Computed values

crystal, space group, case, method, remark, result
Ca2MnTiO6, P21/c, -, r2SCAN+U, -, mean on-site interatomic force constant (IFC) for Ca 123 N/m; mean on-site interatomic force constant (IFC) for Mn 438 N/m; mean on-site interatomic force constant (IFC) for Ti 317 N/m; mean on-site interatomic force constant (IFC) for O 198 N/m
Mn8FeCoGa2, P-1, -, GGA-PBEsol, doubtful, average distance between Co and its 12 nearest neighbours 2.483 Å
CaBiS2F, P4/nmm, -, r²SCAN, -, r2SCAN band gap without spin-orbit coupling 0.93 eV
Ni5RhSe8, F-43m, -, r²SCAN, -, local magnetic moment on Rh -0.20 μ_B
B2AsN, P-4m2, under an applied pressure of 8 GPa, GGA-PBEsol, -, frequency of the lowest Γ-point optical mode (negative values denote imaginary frequencies) 304.3 cm-1
charge-disproportionated calcium ferrate(IV), -, -, r2SCAN+U, -, elastic stiffness C11 281 GPa; elastic stiffness C12 122 GPa; elastic stiffness C13 120 GPa; elastic stiffness C22 267 GPa; elastic stiffness C23 108 GPa; elastic stiffness C33 298 GPa
MgRh6Si4, P-6m2, -, r2SCAN-L, -, DOS within ~0.4 eV of E_F 0.388 states/eV per atom
Sr2PtRuO6, C2/m, -, r²SCAN, -, V_zz at the Sr nucleus -5.49 ×10²¹ V/m²; EFG asymmetry parameter η at the Sr site 0.60; magnitude of C_Q(Sr) 40.5 MHz; frequency of the uppermost Sr NQR line 6.54 MHz; V_zz at the Ru nucleus 9.35 ×10²¹ V/m²; EFG asymmetry parameter η at the Ru site 0.52